HSE06 with spin–orbit coupling run on SrMgGe in Pnma finished: σ/τ (undoped, 300 K) = 0.0018 ×10¹⁸ per Ω m s, σ/τ (undoped, 600 K) = 0.15 ×10¹⁸ per Ω m s, σ/τ (undoped, 900 K) = 0.94 ×10¹⁸ per Ω m s
r2SCAN run on HfZrTiNi2Pd2As4 in Pm finished: magnitude of e²qQ/h at the Zr site = 11.1 MHz, highest NQR transition frequency for Zr = 3.13 MHz, EFG Vzz (Ti) = -1.97 ×10²¹ V/m², asymmetry parameter η of the Ti EFG tensor = 0.65, magnitude of e²qQ/h at the Ti site = 11.8 MHz, highest NQR transition frequency for Ti = 2.41 MHz